{"formula": "Ti10Sn3Sb3", "sg": "P-62m", "xc": "DFT-r2SCAN", "D(EF) with spin-orbit interaction [per eV per atom]": 0.53}
{"formula": "SrY8", "sg": "Fmmm, No. 69", "xc": "DFT-r2SCAN", "net magnetization [μB per atom]": 0.10}